DFT results

According to r2SCAN+rVV10, Ga3Te4I [C2] has a cell volume V of 523.4 Å³ and a number of atoms in the cell of 16.
According to LAK, KZn₄P₃ [R3̄m, rhombohedral] has a volume of the conventional unit cell (hexagonal axes, 24 atoms) of 493.2 Å³.